Simulation summary

compound & symmetry & method & result \\
\hline
Hg1 S3 Se1 Zn3 & Amm2 & PET-OMat-S (machine-learned potential) & unit cell volume (16 atoms) 361.8 Å³ \\
Ag2 Ge1 Mg1 O4 & Pmn21 & r2SCAN meta-GGA & unit cell volume 219.2 Å³; number of atoms in the cell 16 \\